Computed values

When triclinic AlGa6O12Sc in #1 is calculated with SevenNet-0 (machine-learned potential), the unit-cell volume is 221.5 Å³, the number of formula units Z is 1 and the volume per atom is 11.08 Å³.
We ran HSE06 on W3TiC4 in Amm2 and found that its unit-cell volume (Z = 2) is 165.5 Å³ and its volume per atom is 10.34 Å³.